HSE06 predicts that Au2Cu2InSn (I4mm) has a cell volume V (Z = 2) of 217.3 Å³. rVV10 gives ClI₅Zr₂ (#38) a cell volume V of 589.4 Å³ and a number of formula units Z of 2. r²SCAN predicts that WZ indium phosphide has a cell volume V of 102.9 Å³ and a number of atoms in the cell of 4. r²SCAN+rVV10 predicts that Na2P3 (Fmmm) has a cell volume V (Z = 8) of 860.0 Å³. LDA predicts that ordered Ta₀.₅Nb₂.₅Ir (#139) has a cell volume V of 262.4 Å³ and a number of atoms in the cell of 16. HSE06 gives thallium manganese chloride (#62) a cell volume V (20 atoms) of 526.8 Å³. r²SCAN+rVV10 gives GeV2S7 (P1) a cell volume V (20 atoms) of 444.8 Å³. LDA predicts that β-tellurium monoiodide (#12) has a cell volume V (Z = 8) of 567.7 Å³ and a volume per atom of 35.48 Å³. r²SCAN+rVV10 gives Cl₃LiPd (#161) a cell volume V (hexagonal axes, 30 atoms) of 585.9 Å³ and a volume per atom of 19.53 Å³. r²SCAN predicts that Al₂As₂InSb (#44) has a cell volume V (Z = 2) of 319.9 Å³. r²SCAN+rVV10 predicts that Zr2NbTe2 (I4/mmm) has a cell volume V of 244.8 Å³, a number of formula units Z of 2 and a volume per atom of 24.48 Å³. MACE-MPA-0 (machine-learned potential) predicts that Al₂IrLi (#225) has a cell volume V of 218.7 Å³ and a number of formula units Z of 4. r²SCAN+SOC gives Pd₂PtZr (#123) a cell volume V of 64.21 Å³ and a number of atoms in the cell of 4. r²SCAN-L gives aluminum phosphide (#136) a cell volume V of 169.8 Å³ and a number of formula units Z of 4. vdW-DF2 predicts that Au₂S₄SiZn (#121) has a cell volume V (Z = 2) of 367.6 Å³. r²SCAN predicts that AgBSe2 (C2/m) has a cell volume V (Z = 4) of 327.1 Å³.